First-principles data

CaAsI (space group P21/m) by r²SCAN+rVV10 -> As 4s PDOS per atom integrated over occupied states 1.8, normalized first moment of the occupied As 4s projected density of states about EF -10.63 eV, As 4p PDOS per atom integrated over occupied states 3.8, normalized first moment of the occupied As 4p projected density of states about EF -2.78 eV, I 5p PDOS per atom integrated over occupied states 5.7, normalized first moment of the occupied I 5p projected density of states about EF -3.49 eV
C5H3N3 (space group P212121) by r²SCAN+rVV10 -> mean vibrational wavenumber of the C sublattice 850 cm⁻¹, mean vibrational wavenumber of the H sublattice 1669 cm⁻¹, mean vibrational wavenumber of the N sublattice 628 cm⁻¹